| Compound | Symmetry | System | Functional | Remark | Result |
|---|---|---|---|---|---|
| Cr3O12SrTi4 | Im-3, no. 204 | - | r²SCAN+U | - | mean combined spin moment of each Cr atom and the polarization it induces 4 Bohr magnetons |
| Ti3Nb/a-ZrO2 interface | - | - | r2SCAN | a learned potential made the glass; this method failed a lab check: effective work function on HfO₂ | EWF 3.79 eV |
| Pd7V | I4/mmm, no. 139 | - | PET-OMAD-S (machine-learned potential) | - | isotropic shear modulus μ (Hill approximation) 68.57 GPa; polycrystalline Young's modulus (Hill) 184.1 GPa; elastic modulus C11 254.6 GPa; elastic modulus C12 163.9 GPa; elastic modulus C13 165.7 GPa; elastic modulus C33 253.7 GPa |
| Nb2PtS8Ti | P3m1, no. 156 | biaxially strained by +1.2% in the (0001) plane | rVV10 | - | lowest optical phonon frequency at Γ (imaginary shown as negative) 21.71 cm⁻¹ |
| Al3AsGaN3 | Pm, no. 6 | uniaxially strained by +0.8% along [100] | r2SCAN | - | lowest optical phonon frequency at Γ (imaginary shown as negative) 95.94 cm⁻¹ |
| AuLa3Rh8 | R-3m, no. 166 | - | r2SCAN | - | real part of the dielectric function at 633 nm -11; ε2 at 633 nm 29 |
| Ba2TiSi2O8 | P4bm | holes | r²SCAN+SOC | - | Seebeck coefficient at 300 K and a carrier concentration of 1e+18 cm⁻³ 760 uV/K; Seebeck coefficient at 300 K and a carrier concentration of 1e+19 cm⁻³ 561 uV/K; Seebeck coefficient at 300 K and a carrier concentration of 1e+20 cm⁻³ 363 uV/K; Seebeck coefficient at 300 K and a carrier concentration of 1e+21 cm⁻³ 161 uV/K |
| Am2Cl8Fr | C2/m, no. 12 | - | r²SCAN+rVV10 | One compound that might be among its lowest competing phases, Fr3Am5Cl18 (structure by analogy, space group P-6, with 26 atoms in its primitive cell), went uncalculated, so the energy above the hull may be too low | distance to the convex hull 20 meV atom⁻¹ |